## rhombohedral chromium tribromide, (01$\bar{1}$5) surface plane, Br-terminated, with Br beneath
r²SCAN+U+rVV10 results
moment within spheres of topmost atoms (Cr): 2.81 μB

## K2TiO2S (space group C2/c)
r²SCAN shifted to the HSE06 gap results
refractive index at long wavelengths: 1.94
electronic permittivity: 3.78
refractive index at 589 nm: 2.01
birefringence at long wavelengths: 0.184
birefringence at 589 nm: 0.232
Abbe number: 20